compound  space group  method  lowest Γ-point phonon frequency excluding acoustic modes (imaginary reported as negative) [1/cm]
BaAsSi  P-6m2, no. 187  PET-OMat-S (machine-learned potential)  91.89